Simulation summary

Calculations on barium nitride (R-3c) with CAM-B3LYP yield a cell volume (hexagonal axes) of 813.2 Å³ and a number of formula units Z of 6.